Simulation summary

Compound, Symmetry, Functional, Result
Nb3Mo2Ru, P-3m1, r2SCAN meta-GGA, cell volume V 98.16 Å³; number of atoms in the cell 6; volume per atom 16.36 Å³
TiPdBi, I4/mmm, r2SCAN meta-GGA, volume of the conventional unit cell 243.0 Å³; number of atoms in the cell 12
shandite-type Ni3Pb2Se2, R-3m, DFT (PBEsol), unit-cell volume (hexagonal axes) 382.7 Å³; number of atoms in the cell 21; volume per atom 18.22 Å³
TiNb, Cmmm, DFT (PBE), unit-cell volume 70.20 Å³; number of atoms in the cell 4
ordered Hf0.5Zr0.5N, P4/mmm, DFT (PBE), cell volume 47.61 Å³; number of atoms in the cell 4; volume per atom 11.90 Å³
TiMnOs2, Fm-3m, r2SCAN meta-GGA, cell volume V (Z = 4) 225.4 Å³; volume per atom 14.09 Å³
Ca3NiIn3Si2, P-62m, r2SCAN meta-GGA, volume of the conventional unit cell (Z = 1) 197.5 Å³
PtVMoTe6, Cm, r²SCAN+rVV10, conventional cell volume 457.2 Å³; number of atoms in the cell 18
BaCaGa4O8, Imm2, HSE06 hybrid DFT, volume of the conventional unit cell 393.1 Å³; number of atoms in the cell 28
CrPtF6, P-31c, MACE-MPA-0 (machine-learned potential), volume of the conventional unit cell (16 atoms) 207.8 Å³
Ge3Si, R3m, PET-OMat-S (machine-learned potential), cell volume V (hexagonal axes) 274.5 Å³; number of formula units Z 3
ordered BeCd0.5Hg0.5Se2, I-4, r2SCAN meta-GGA, unit cell volume (16 atoms) 356.2 Å³
B1 VC, -, RPBE, volume of the conventional unit cell (Z = 4) 72.74 Å³
MgSnP2, I-42d, optB88-vdW, unit cell volume 416.2 Å³; number of atoms in the cell 16
Li2PbI4, Imma, DFT (PBEsol), unit-cell volume (Z = 4) 965.6 Å³
ScCoC2, P4/nmm, r2SCAN meta-GGA, unit cell volume 79.96 Å³; number of formula units Z 2